Simulation summary

Task: estimate the r2SCAN meta-GGA result for the P_i defect in Ti5Al2C3 in No. 166.
Answer: binding energy of an extra phosphorus atom to the host lattice 0.39 eV, ΔV_rel(P_i) 3.8 Å3 and change in total magnetization of the cell upon insertion of one P atom 0.00 μB